Calculated properties

Within DFT-PBEsol, MgPbZr2S6 [Pmm2] is found to have a unit cell volume (Z = 1) of 271.1 Å³. Within DFT (r2SCAN), K2UHfN4 (potassium uranium hafnium nitride) [P2/m] is found to have a unit cell volume (8 atoms) of 126.5 Å³. ZrNbO4 (zirconium niobium oxide) [C2/m] was studied in DFT (r2SCAN), where its unit cell volume (24 atoms) equals 336.3 Å³ and its volume per atom equals 14.01 Å³. Ge2BiSbSe5 [R3m] was studied in optB86b-vdW, where its unit cell volume (hexagonal axes, Z = 3) equals 706.9 Å³. Within GFN1-xTB (tight binding), InAl5P6 (indium aluminum phosphide) [R3] is found to have a unit cell volume (hexagonal axes, Z = 3) of 802.8 Å³. Within DFT (r2SCAN), ordered Ba0.25Sr0.5Ca0.25 [Pmm2] is found to have a unit cell volume (4 atoms) of 221.2 Å³. CaAlSiH [P3m1] was studied in AM05, where its unit cell volume (4 atoms) equals 67.16 Å³. Within r2SCAN+rVV10, C13H9Cl2N5O2S [P-1] is found to have a unit cell volume of 716.8 Å³ and a number of formula units Z of 2. Al5In2Sb4As3 [R3m] was studied in GAM, where its unit cell volume (hexagonal axes) equals 1254 Å³, its number of formula units Z equals 3 and its volume per atom equals 29.86 Å³. Within DFT (r2SCAN), Cd4HgS5 [Imm2] is found to have a unit cell volume of 510.2 Å³ and a number of formula units Z of 2. intermetallic Li2Ga7 [Cm] was studied in r2SCAN+rVV10, where its unit cell volume (36 atoms) equals 671.8 Å³ and its volume per atom equals 18.66 Å³. Within hybrid DFT (HSE06), Ba5Nb2O9(O2) [C2/c] is found to have a unit cell volume (72 atoms) of 1167 Å³.